PtAuAg2 in R-3m, +2.4% uniaxial strain along [0001]
functional: EAM (force field)
strain-induced change in total energy: 3.545 meV per atom
applied uniaxial stress (σ > 0 for tension): 2.914 GPa